OFR2 gives a neutral Te vacancy (site 2 of 3) in Zn8SSe4Te3 (space group Pm) (32-atom cell) a computed largest spacing between adjacent energy levels near the Fermi level of 0.741 eV and a computed occupied-unoccupied gap of 0.741 eV.